Computed values

Q: What does MACE-MPA-0+D3(BJ) (machine-learned potential) give for rutile GeO2 in P4_2/mnm?
A: The volume of the unit cell is 57.38 Å³ and the number of formula units Z is 2.

Q: What does r2SCAN+SOC give for AgTl2GaF6 in P-3m1?
A: The volume of the unit cell is 183.1 Å³ and the number of formula units Z is 1.

Task: estimate the r2SCAN+D3(BJ) result for Al3N2P in I-4m2.
Answer: volume of the unit cell (12 atoms) 156.4 Å³ and volume per atom 13.03 Å³

Task: estimate the r2SCAN meta-GGA result for LiTl2LuF6 in Fm-3m.
Answer: volume of the unit cell 609.6 Å³, number of atoms in the cell 40 and volume per atom 15.24 Å³